First-principles data

ScRh6P4 (space group P-6), (10-10) face, Rh-terminated, with Rh and P beneath by DFT-r2SCAN => work function 4.71 eV
SrPtSb (space group P63/mmc) by r²SCAN+rVV10 => absorption of a small sphere in water (400 to 700 nm) 25 μm²/μm³, absorption of a small sphere in water (700 to 1350 nm) 6.5 μm²/μm³
TlAg2OsCl8 (space group P-1) by DFT-HSE06 => calculated band gap 0.43 eV
Ni4B3 (space group Pnma) by DFT-r2SCAN => bulk modulus 277 GPa
RuWO5 (space group Amm2) by PBEsol+DMFT => largest lasting moment of a d shell in the paramagnet 0.199 μB, largest instantaneous moment of a d shell 1.544 μB
Pd2Au3In3 (space group P31m), neutral Au-on-Pd antisite, 24-atom cell by DFT-r2SCAN => mean outward shift of the defect site's first shell of neighbours 0.031 Å, largest shift of a host atom 0.106 Å
Sr3AsP2 (space group P-62m) by r²SCAN+rVV10 => shear modulus 27.9 GPa, Young's modulus 70.0 GPa, Poisson ratio 0.25, density 3.81 g/cm³, hydrostatic bulk modulus 47.5 GPa, universal anisotropy index 0.04
TiSnF6 (space group Fm-3m) by DFT-r2SCAN (remark: has imaginary modes) => most imaginary phonon frequency -102 cm-1, highest phonon frequency 667 cm-1, highest longitudinal phonon frequency at gamma 662 cm-1
Hf2GaBi3 (space group P-4m2) by DFT-r2SCAN => states at the Fermi level per eV per atom of its element (Hf 5d) 0.59, states at the Fermi level per eV per atom of its element (Ga 4s) 0.073, states at the Fermi level per eV per atom of its element (Ga 4p) 0.29, states at the Fermi level per eV per atom of its element (Bi 6s) 0.021, states at the Fermi level per eV per atom of its element (Bi 6p) 0.24
Hf3Mg on top of amorphous Al2O3 by DFT-r2SCAN (remark: a learned potential made the glass; this method failed a lab check: effective work function on HfO₂) => effective work function 3.609 eV
Ta4Mo3 (space group C2/m) by SOGGA11 => formation energy -0.18 eV per atom
rock-salt LaP, temperature: 900, bands: hse06, carriers: electrons, doping: 19 by AMSET without the carriers' screening of phonons (r²SCAN's bands fitted to HSE06's, with spin-orbit coupling) => Seebeck coefficient with 10¹⁹ electrons per cm³ at 900 K by AMSET -101 μV/K, peak power factor with electrons at 900 K by AMSET 31.8 μW/(cm K²), peak power factor with electrons at 900 K by AMSET along the best axis 31.8 μW/(cm K²), ratio of the best axis's peak power factor with electrons at 900 K by AMSET to the worst axis's at that doping 1.0, peak figure of merit with electrons at 900 K for an assumed lattice 0.64